First-principles data

compound	symmetry	functional	wavelength of the reflectance dip [nm]	dip reflectivity R_dip [%]
Ti4TaRh3	No. 123	r2SCAN	520	46